First-principles data

Within r2SCAN meta-GGA, AuTiZr2 (Ama2) is found to have a hull distance of 28 meV atom⁻¹, a crystal binding energy relative to isolated atoms of 5.22 eV per atom, a density of states at the Fermi energy of 0.90 per eV per atom, a Sommerfeld parameter γ from the bare DOS at EF of 8.44 mJ/(mol K²), a crystallographic density Dx of 9.08 g cm⁻³ and a ΔHf (incl. SOC) of -0.383 eV per atom.